First-principles data

HSE06 predicts that Ni5PtSe8 in F-43m, #216 has a largest absolute integrated magnetization in any Ni atomic sphere of 1.17 Bohr magnetons, a largest absolute integrated magnetization in any Pt atomic sphere of 0.45 Bohr magnetons and a largest absolute integrated magnetization in any Se atomic sphere of 0.13 Bohr magnetons.
HSE06 predicts that TaGeSb in P4/nmm, #129 has a lowest ω_opt(Γ) (< 0 if imaginary) of 75.18 cm-1.
PBEsol, quasi-harmonic to first order gives MgCo in Fd-3m, #227 a PBEsol coefficient of linear thermal expansion (CLTE) at 300 K, averaged over the three axes of 15.4 ppm/K, a linear thermal expansivity α averaged from 300 K to 1000 K using the PBEsol functional of 16.5 ppm/K, a mode-averaged Grüneisen parameter at 300 K calculated with the PBEsol functional of 1.40 and a PBEsol temperature derivative of pressure at constant volume at 300 K of 3.72 MPa/K.
r2SCAN gives Cu2AgZn2Ga2 in C2/m, #12 a real part ε1 of the complex permittivity for 633 nm light of -18 and an ε2 at 633 nm of 17.
r2SCAN+D3(BJ) gives ZnAs2Te in R3m, #160 (+0.5% biaxial strain in the (0001) plane) an average volume per atom of 25.0 Å³/atom.
r2SCAN gives VWIr10 in Imm2, #44 an average volume per atom of 14.3 Å³/atom.
r2SCAN+rVV10 with HSE06 band edges gives the point defect Fe_{Zn} in ordered Cd0.5Zn0.5Te in P3m1, #156 (in the growth that favours it most) a formation energy with the Fermi level at midgap of 0.42 eV.
r2SCAN predicts that Ba7Sr4Ca in C2/m, #12 has a Ba 5d projected DOS at the Fermi level (states/eV per Ba atom) of 0.91, a Sr 4d projected DOS at the Fermi level (states/eV per Sr atom) of 0.59 and a Ca 3d projected DOS at the Fermi level (states/eV per Ca atom) of 0.34.
r2SCAN gives Y2Fe2Rh2IrB4 in Fmmm, #69 a log-log slope of magnetic moment versus volume of 11.5 and a bulk modulus (K) of 206 GPa.
optB86b-vdW+U predicts that Zn2AlPN4 in I-4, #82 has a hole conductivity effective mass (directional harmonic mean) of 1.218 m0.
SevenNet-l3i5 (machine-learned potential) gives KRbNaHoF6 in P4/nmm, #129 a formation enthalpy of -3.33 eV per atom.
r2SCAN+U gives Na6MnF12 in P-1, #2 a hole effective mass at 2 degrees from the crystallographic c direction of 27 m0.
r2SCAN gives InAl(BO3)2 in R-3, #148 a frequency of the most intense IR-active phonon of 1255 cm-1, an integrated molar absorption coefficient of the strongest IR band of 4862 km/mol, a combined IR intensity of all vibrational modes of 8625 km/mol and a highest polar LO phonon frequency of 1421 cm-1.
optB88-vdW gives Mn4GeTe5 in R-3m (remark: not the ground state; doubtful: it includes the strain energy of another functional's geometry) a formation enthalpy of 0.00 eV per atom.
r2SCAN predicts that Hf2ZrZn in P2/m, #10 has a mean Bader charge on hafnium atoms of 0.05 e, a mean Bader charge on zirconium atoms of 0.96 e and a mean Bader charge on zinc atoms of -1.05 e.
r2SCAN with HSE06 band edges gives F on S's site in CuHg2AlS4 in I-4 a charge-state transition level (+/−) referenced to the VBM of 1.04 eV and a charge-state transition level (+/−) under the CBM of 0.29 eV.